First-principles data

formula & symmetry & system & method & remark & result & measured \\
\hline
ScPtCu$_2$ & I4/mmm, No. 139 & - & r2SCAN, harmonic & - & first phonon band gap edge ratio from r2SCAN (upper/lower, 1 when there is no gap) 1.24; zero-point energy (ZPE) calculated with r2SCAN 29.0 meV/atom; DFT (r2SCAN) vibrational entropy at T = 298 K 139.2 J/(mol K) & - \\
Cs$_4$(CN)I$_3$ & Cm, No. 8 & - & r2SCAN, harmonic & - & first phonon band gap edge ratio from r2SCAN (upper/lower, 1 when there is no gap) 15.22; zero-point energy (ZPE) calculated with r2SCAN 25.2 meV/atom; DFT (r2SCAN) vibrational entropy at T = 298 K 511.2 J/(mol K) & - \\
Cu$_2$HgTeI$_2$ & Cmc2$_1$, No. 36 & - & r2SCAN+rVV10, harmonic & - & first phonon band gap edge ratio from r2SCAN (upper/lower, 1 when there is no gap) 1.06; zero-point energy (ZPE) calculated with r2SCAN 18.0 meV/atom; DFT (r2SCAN) vibrational entropy at T = 298 K 294.6 J/(mol K) & - \\
Mg$_7$Ti$_9$N$_{16}$ & R$\bar{3}$m, No. 166 & - & r2SCAN, harmonic & - & first phonon band gap edge ratio from r2SCAN (upper/lower, 1 when there is no gap) 1; zero-point energy (ZPE) calculated with r2SCAN 75.7 meV/atom; DFT (r2SCAN) vibrational entropy at T = 298 K 461 J/(mol K) & - \\
MgCd4Te5 & I-4 & element: Te & r2SCAN+rVV10, harmonic & - & first phonon band gap edge ratio from r2SCAN (upper/lower, 1 when there is no gap) 1.54; zero-point energy (ZPE) calculated with r2SCAN 21.0 meV/atom; DFT (r2SCAN) vibrational entropy at T = 298 K 457 J/(mol K); r2SCAN Te-projected mean phonon frequency ⟨ω⟩ 105 cm^-1; Te-sublattice mean force constant at the r2SCAN level 103 N/m; RMS displacement of Te along one axis at 0 K (r2SCAN) 0.0433 Å & - \\
ScAl$_2$CON & P6$_3$mc, No. 186 & - & r2SCAN, harmonic & - & first phonon band gap edge ratio from r2SCAN (upper/lower, 1 when there is no gap) 1; zero-point energy (ZPE) calculated with r2SCAN 85.6 meV/atom; DFT (r2SCAN) vibrational entropy at T = 298 K 74.4 J/(mol K) & - \\
Ca$_2$Cd$_{15}$Al$_2$Si$_6$O$_{32}$ & P$\bar{1}$, No. 2 & - & r2SCAN, harmonic & - & first phonon band gap edge ratio from r2SCAN (upper/lower, 1 when there is no gap) 1.03; zero-point energy (ZPE) calculated with r2SCAN 68.6 meV/atom; DFT (r2SCAN) vibrational entropy at T = 298 K 1237 J/(mol K) & - \\
MgCN$_2$ (magnesium cyanamide) & R$\bar{3}$m, No. 166 & - & r2SCAN+rVV10, harmonic & - & first phonon band gap edge ratio from r2SCAN (upper/lower, 1 when there is no gap) 1.24; zero-point energy (ZPE) calculated with r2SCAN 111.7 meV/atom; DFT (r2SCAN) vibrational entropy at T = 298 K 55.6 J/(mol K) & - \\
Ti$_3$VC$_4$ & Cmmm, No. 65 & - & r2SCAN, harmonic & - & first phonon band gap edge ratio from r2SCAN (upper/lower, 1 when there is no gap) 1.07; zero-point energy (ZPE) calculated with r2SCAN 82.4 meV/atom; DFT (r2SCAN) vibrational entropy at T = 298 K 104.8 J/(mol K) & - \\
LaAl$_{11}$ & I4$_1$/amd, No. 141 & - & r2SCAN, harmonic & - & first phonon band gap edge ratio from r2SCAN (upper/lower, 1 when there is no gap) 1; zero-point energy (ZPE) calculated with r2SCAN 39.6 meV/atom; DFT (r2SCAN) vibrational entropy at T = 298 K 341 J/(mol K) & - \\
MgZr$_8$Al$_2$Pb$_3$SnN$_4$ & Pm, No. 6 & - & r2SCAN, harmonic & - & first phonon band gap edge ratio from r2SCAN (upper/lower, 1 when there is no gap) 1.22; zero-point energy (ZPE) calculated with r2SCAN 41.5 meV/atom; DFT (r2SCAN) vibrational entropy at T = 298 K 568 J/(mol K) & - \\
Ti$_3$W$_2$N$_6$ & R$\bar{3}$m, No. 166 & - & r2SCAN+rVV10, harmonic & - & first phonon band gap edge ratio from r2SCAN (upper/lower, 1 when there is no gap) 1.21; zero-point energy (ZPE) calculated with r2SCAN 72.5 meV/atom; DFT (r2SCAN) vibrational entropy at T = 298 K 186 J/(mol K) & - \\
TeBr & C2/m & - & r2SCAN+rVV10, harmonic & - & first phonon band gap edge ratio from r2SCAN (upper/lower, 1 when there is no gap) 1.05; zero-point energy (ZPE) calculated with r2SCAN 18.0 meV/atom; DFT (r2SCAN) vibrational entropy at T = 298 K 96.4 J/(mol K) & - \\
Ti$_9$PbSi$_2$C$_6$ & P$\bar{3}$m1, No. 164 & - & r2SCAN, harmonic & - & first phonon band gap edge ratio from r2SCAN (upper/lower, 1 when there is no gap) 1.28; zero-point energy (ZPE) calculated with r2SCAN 69.1 meV/atom; DFT (r2SCAN) vibrational entropy at T = 298 K 319 J/(mol K) & - \\
cotunnite-type calcium hydride (CaH2) & Pnma, No. 62 & - & r2SCAN, harmonic & - & first phonon band gap edge ratio from r2SCAN (upper/lower, 1 when there is no gap) 2.16; zero-point energy (ZPE) calculated with r2SCAN 120.4 meV/atom; DFT (r2SCAN) vibrational entropy at T = 298 K 35.4 J/(mol K) & standard entropy = 42 J/(mol K) (orthorhombic, 298 K) \\
AlAsO$_3$ (aluminum arsenite) & R$\bar{3}$, No. 148 & - & r2SCAN+D4, harmonic & - & first phonon band gap edge ratio from r2SCAN (upper/lower, 1 when there is no gap) 1.05; zero-point energy (ZPE) calculated with r2SCAN 81.6 meV/atom; DFT (r2SCAN) vibrational entropy at T = 298 K 72.5 J/(mol K) & - \\
MnPdAs & P$\bar{6}$2m, No. 189 & - & r2SCAN, harmonic & - & first phonon band gap edge ratio from r2SCAN (upper/lower, 1 when there is no gap) 1.09; zero-point energy (ZPE) calculated with r2SCAN 23.5 meV/atom; DFT (r2SCAN) vibrational entropy at T = 298 K 123.9 J/(mol K) & - \\
Ba$_3$GeO & R$\bar{3}$c, No. 167 & - & r2SCAN+rVV10, harmonic & - & first phonon band gap edge ratio from r2SCAN (upper/lower, 1 when there is no gap) 1.18; zero-point energy (ZPE) calculated with r2SCAN 21.6 meV/atom; DFT (r2SCAN) vibrational entropy at T = 298 K 227.0 J/(mol K) & - \\
BaMgO$_2$ & P3$_1$21, No. 152 & - & r2SCAN, harmonic & - & first phonon band gap edge ratio from r2SCAN (upper/lower, 1 when there is no gap) 1.28; zero-point energy (ZPE) calculated with r2SCAN 54.9 meV/atom; DFT (r2SCAN) vibrational entropy at T = 298 K 97.6 J/(mol K) & - \\
As2Te2Se & R-3m & - & r2SCAN+rVV10, harmonic & relaxed again to a volume 8% larger than its try's & first phonon band gap edge ratio from r2SCAN (upper/lower, 1 when there is no gap) 1; zero-point energy (ZPE) calculated with r2SCAN 20.5 meV/atom; DFT (r2SCAN) vibrational entropy at T = 298 K 217.0 J/(mol K) & - \\
Y$_{16}$PtSi$_{11}$ & P$\bar{4}$, No. 81 & - & r2SCAN, harmonic & - & first phonon band gap edge ratio from r2SCAN (upper/lower, 1 when there is no gap) 1.27; zero-point energy (ZPE) calculated with r2SCAN 32.1 meV/atom; DFT (r2SCAN) vibrational entropy at T = 298 K 930 J/(mol K) & - \\
ScMoO4 & C2/m & - & r2SCAN, harmonic & - & first phonon band gap edge ratio from r2SCAN (upper/lower, 1 when there is no gap) 1; zero-point energy (ZPE) calculated with r2SCAN 70.6 meV/atom; DFT (r2SCAN) vibrational entropy at T = 298 K 103.8 J/(mol K) & - \\
La$_2$CoGaO$_6$ & Pmma, No. 51 & - & r2SCAN+rVV10, harmonic & - & first phonon band gap edge ratio from r2SCAN (upper/lower, 1 when there is no gap) 1; zero-point energy (ZPE) calculated with r2SCAN 61.9 meV/atom; DFT (r2SCAN) vibrational entropy at T = 298 K 205 J/(mol K) & - \\
SrPdS$_2$ & I4$_1$/amd, No. 141 & - & r2SCAN+rVV10, harmonic & - & first phonon band gap edge ratio from r2SCAN (upper/lower, 1 when there is no gap) 1.1; zero-point energy (ZPE) calculated with r2SCAN 36.0 meV/atom; DFT (r2SCAN) vibrational entropy at T = 298 K 125.2 J/(mol K) & - \\